Simulation summary

At the r²SCAN+rVV10 level, monoclinic Ga2O3(100) with a cubic Al(100) overlayer (remark: this method failed a lab check: work of separation) shows a work of separation of 0.64 J/m².